- Li4Pb2SnGeS4Se4 in P2: PET-OMat-S (machine-learned potential) (remark: doubtful: the cell and its end members may not have kept one structure) energy of mixing from Li2PbSnS2Se2 and Li2PbGeS2Se2 in the P2 structure 2.955 meV/atom